First-principles data

TaNbB3 [Amm2], +0.5% [010] uniaxial strain
functional: r²SCAN
longest center-to-vertex distance in the Nb coordination polyhedron: 2.555 Å
average transverse strain: -0.123 %